{"compound": "Cu5As", "space_group": "Cmme, #67", "method": "DFT (r2SCAN)", "unscreened plasma energy of free electrons [eV]": 4.92, "least unscreened plasma energy over polarisations [eV]": 4.72, "lowest plasmon [eV]": 16.89, "plasmonic quality −ε1/ε2 at 633 nm": 0.71, "sunlight absorbed by an opaque piece [%]": 29, "daylight through a 10 nm film [%]": 23}
{"compound": "ordered Cu2Hg0.6Zn0.4SnS4", "space_group": "C2, #5", "method": "DFT (r2SCAN)", "gap slope with pressure [meV/GPa]": 28.9, "theoretical gap slope with log volume [eV]": -2.13, "hydrostatic bulk modulus [GPa]": 73.5}
{"compound": "NpTe", "space_group": "Fm-3m", "method": "r2SCAN+rVV10", "elastic constant (C11) [GPa]": 180, "elastic constant (C12) [GPa]": 4.5, "elastic constant (C44) [GPa]": 12.9}
{"compound": "C26H20N2O4S4", "space_group": "P-1", "method": "r2SCAN+rVV10 shifted to the HSE06 gap", "theoretical onset above band gap [eV]": 0.00, "onset of direct absorption at 10 per μm [eV]": 1.75, "efficiency of an ideal solar cell 0.5 μm thick by direct absorption [%]": 25.4}
{"compound": "cubic Ta (111)/hexagonal CoSn (0001)", "method": "r2SCAN+rVV10", "work of separation [J/m²]": 4.60, "shortest distance across [Å]": 2.27, "contact potential [eV]": -0.93}
{"compound": "InGaCuO4", "space_group": "R3m, #160", "method": "hybrid DFT (HSE06)", "magnetic moment [μB/atom]": 0.1}
{"compound": "Li4CuSi", "space_group": "P4/mmm", "method": "DFT (r2SCAN)", "formation energy [eV/atom]": 0.2}
{"compound": "La2Ni2O5", "space_group": "P42/m, #84", "method": "r2SCAN+U", "strongest infrared line [cm-1]": 378, "strongest infrared line's intensity [km/mol]": 1831, "total infrared intensity [km/mol]": 5725, "highest polar longitudinal frequency [cm-1]": 606}
{"compound": "MgZn2O3", "space_group": "Imm2, #44", "method": "DFT (r2SCAN)", "mean Bader basin volume (Mg) [Å³]": 5.0, "mean Bader basin volume (Zn) [Å³]": 10.7, "mean Bader basin volume (O) [Å³]": 14.8}
{"compound": "Ba2Sr3Si7", "space_group": "P-62m, #189", "method": "DFT (r2SCAN)", "reflectance (450 nm) [%]": 44, "reflectance (550 nm) [%]": 40, "reflectance (633 nm) [%]": 35, "reflectance (650 nm) [%]": 34}
{"compound": "zircon LuVO4", "system": "Va_V, under the most favorable growth conditions for the defect", "method": "r2SCAN with HSE06 band edges", "remark": "further charges may be stable", "formation energy with Fermi level at valence band top (charge -3) [eV]": 16.94, "formation energy with Fermi level at valence band top (charge -4) [eV]": 20.91, "formation energy with Fermi level at valence band top (charge -5) [eV]": 24.91}
{"compound": "HfPd12In3", "space_group": "P4/mmm, #123", "method": "DFT (r2SCAN)", "mean Bader basin volume (Hf) [Å³]": 12.2, "mean Bader basin volume (Pd) [Å³]": 16.6, "mean Bader basin volume (In) [Å³]": 14.7}
{"compound": "CaPd6In", "space_group": "P-6m2, #187", "method": "DFT (r2SCAN)", "remark": "metallic, and in good metals electrons carry most of the heat", "bulk over shear modulus": 4.04, "longitudinal sound speed [km/s]": 4.19, "transverse sound speed [km/s]": 1.81, "mean sound speed [km/s]": 2.04, "Debye temperature [K]": 238, "minimum lattice thermal conductivity [W/(m K)]": 0.67}
{"compound": "La (111)/TaC (001) interface", "method": "r2SCAN+rVV10", "work of separation [J/m²]": 2.57, "work of adhesion (at most twice the metal's surface energy) [J/m²]": 1.70, "contact angle [degrees]": 0, "spacing [Å]": 2.50}
{"compound": "Ca2AlGeP", "space_group": "P21/m, #11", "method": "DFT (r2SCAN)", "elastic constant (C11) [GPa]": 69.8, "elastic constant (C12) [GPa]": 40.7, "elastic constant (C13) [GPa]": 42.9, "elastic constant (C22) [GPa]": 116, "elastic constant (C23) [GPa]": 21.1, "elastic constant (C33) [GPa]": 94.4}
{"compound": "La5SbTe5", "space_group": "C2/m", "method": "r2SCAN+rVV10", "elastic constant (C46) [GPa]": -0.3}
{"compound": "ScHf4P5", "space_group": "R-3m, #166", "method": "DFT (r2SCAN)", "field gradient Vzz (Sc) [×10²¹ V/m²]": 0.40, "field gradient's asymmetry (Sc)": 0.00, "quadrupole coupling size (Sc) [MHz]": 2.13, "highest NQR line (Sc) [MHz]": 0.457}
{"compound": "In3Se(11-20) surface", "space_group": "R-3m, #166", "system": "slab thickness = 5.9 Å", "method": "hybrid DFT (HSE06)", "density of states within about 0.2 eV of the Fermi level [states/eV per atom]": 0.213}
{"compound": "beta-NiAl", "system": "dilute-limit P incorporation", "method": "DFT (r2SCAN)", "remark": "it replaces Al; with a chemical potential of -1.14 eV for the replaced atom", "heat of solution from its element [eV]": 0.01}
{"compound": "CsNpSn2Br8", "space_group": "P-1, #2", "method": "r2SCAN+rVV10", "effective density of valence states at 300 K [per cm³]": 4.2e+20, "distance to the next valence band of its spin [eV]": 0.07, "distance to the valence top of the other spin [eV]": 1.15}
{"compound": "BiInO3", "space_group": "R-3, #148", "system": "300 K", "method": "DFT (r2SCAN)", "median free path (heat carriers) [nm]": 27, "median speed (heat carriers) [km/s]": 2.1, "median lifetime (heat carriers) [ps]": 12}
{"compound": "Cu2Br13", "space_group": "P-1, #2", "method": "r2SCAN+rVV10", "electron mass (along [101]) [m_e]": 3.3}
{"compound": "ordered HfGa0.5Al1.5", "space_group": "R-3m, #166", "method": "DFT (r2SCAN)", "states at the Fermi level [per eV per atom]": 0.23}
{"compound": "Ca2BiScO6", "space_group": "P21/c, #14", "system": "hole carriers", "method": "r2SCAN+SOC", "Seebeck coefficient at 900 K (doping 1e+18 per cm³) [μV/K]": 887, "Seebeck coefficient at 900 K (doping 1e+19 per cm³) [μV/K]": 689, "Seebeck coefficient at 900 K (doping 1e+20 per cm³) [μV/K]": 490, "Seebeck coefficient at 900 K (doping 1e+21 per cm³) [μV/K]": 294}